Simulation summary

formula & symmetry & method & remark & result \\
\hline
Na2Pt & P63/mmc & optB88-vdW & - & cell volume (Z = 2) 125.9 Å³ \\
Li$_{4}$LaAl$_{8}$ & I4/mmm & DFT-PBE & - & cell volume (Z = 2) 451.4 Å³ \\
ordered Cs$_{0.25}$K$_{0.75}$AgO & Imm2 & MACE-MPA-0 (machine-learned potential) & - & cell volume 596.2 Å³; number of atoms in the cell 24 \\
silicon carbide (SiC) & P-3m1 & DFT-r2SCAN & - & cell volume (8 atoms) 85.18 Å³ \\
CuBeSe$_{2}$ & I-42d & DFT-r2SCAN & - & cell volume (16 atoms) 298.9 Å³ \\
Ta3AuC2 & P63/mmc & DFT-r2SCAN & - & cell volume (Z = 2) 163.4 Å³; volume per atom 13.62 Å³ \\
HfCuSi & P6$_{3}$/mmc & OFR2 & - & cell volume (6 atoms) 90.13 Å³; volume per atom 15.02 Å³ \\
Al2Ga2N2PAs & Fmm2 & SevenNet-l3i5 (machine-learned potential) & - & cell volume (32 atoms) 504.4 Å³ \\
In$_{6}$Ga$_{4}$As$_{3}$P$_{3}$Sb$_{4}$ & C222 & DFT-PBEsol & doubtful: it relaxed to a cell whose proportions differ from the given one's by over 8% & cell volume 1099 Å³; number of formula units Z 2 \\
Cs$_{2}$PbZnBr$_{6}$ & P4/mmm & PET-OMat-S (machine-learned potential) & - & cell volume 377.6 Å³; number of atoms in the cell 10 \\
CsCl-type ruthenium aluminide & - & DFT-PBEsol & - & cell volume 26.45 Å³; number of atoms in the cell 2 \\
CsInS$_{2}$ & I-4m2 & MACE-MPA-0 (machine-learned potential) & - & cell volume 247.0 Å³; number of formula units Z 2 \\
Cu$_{3}$O$_{4}$ & C2/m & r²SCAN+U & - & cell volume 145.3 Å³; number of atoms in the cell 14 \\
HfZr$_{2}$Pt$_{2}$NiAl$_{3}$ & Amm2 & r²SCAN+rVV10 & - & cell volume 303.6 Å³; number of atoms in the cell 18 \\
ZrGeTe3 & Pnma & r²SCAN+rVV10 & - & cell volume (20 atoms) 638.0 Å³; volume per atom 31.90 Å³ \\
wurtzite MgS & P63mc & DFT-PBEsol & - & cell volume (Z = 2) 90.04 Å³ \\
Pb2HgI4 & R-3m & r²SCAN+rVV10 & - & cell volume (hexagonal axes, Z = 3) 883.5 Å³; volume per atom 42.07 Å³ \\
LiGa$_{3}$SnP$_{4}$ & P3m1 & r²SCAN+rVV10 & - & cell volume 191.2 Å³; number of atoms in the cell 9 \\
CdCoF$_{5}$ & Immm & SevenNet-l3i5 (machine-learned potential) & - & cell volume 203.3 Å³; number of atoms in the cell 14; volume per atom 14.52 Å³ \\
Zn3AlSb3 & P42/nmc & r²SCAN+rVV10 & - & cell volume (56 atoms) 1453 Å³; volume per atom 25.95 Å³ \\
NbVFe$_{2}$Sb$_{2}$ & Pm & DFT-r2SCAN & - & cell volume 404.2 Å³; number of formula units Z 4 \\
Dy$_{12}$Mn$_{5}$C$_{15}$ & P-62m & DFT-r2SCAN & - & cell volume (Z = 1) 478.4 Å³; volume per atom 14.95 Å³ \\
arsenic triselenide (As$_{2}$Se$_{3}$) & C2/m & PET-OMAD-S+D3(BJ) (machine-learned potential) & - & cell volume (Z = 4) 425.4 Å³ \\
cubic potassium hexabromostannate & Fm-3m & PET-MAD-S 1.6 (machine-learned potential) & - & cell volume 1189 Å³; number of atoms in the cell 36 \\
2H-LiNbS$_{2}$ & - & DFT-HSE06 & - & cell volume 124.5 Å³; number of atoms in the cell 8 \\
Pr$_{2}$Te$_{4}$O$_{11}$ & C2/c & r²SCAN+rVV10 & - & cell volume (68 atoms) 1042 Å³ \\
Sr$_{3}$CaAl$_{6}$O$_{13}$ & R3m & SevenNet-l3i5 (machine-learned potential) & - & cell volume (hexagonal axes, 69 atoms) 1124 Å³ \\
MnCrP$_{2}$ & P6$_{3}$/mmc & PET-OMat-S (machine-learned potential) & - & cell volume (Z = 2) 98.87 Å³ \\
Co$_{2}$AlSi$_{3}$ & Pn-3m & DFT-r2SCAN & - & cell volume 155.9 Å³; number of atoms in the cell 12 \\
CaMg$_{2}$Au$_{3}$ & P4/mmm & r²SCAN+SOC & - & cell volume 115.6 Å³; number of formula units Z 1 \\
TaVRh$_{6}$ & P4/mmm & DFT-r2SCAN & - & cell volume (8 atoms) 111.6 Å³ \\
ordered ZrS$_{0.5}$Se$_{0.5}$Te & Imm2 & N12 & - & cell volume 337.0 Å³; number of atoms in the cell 12; volume per atom 28.08 Å³ \\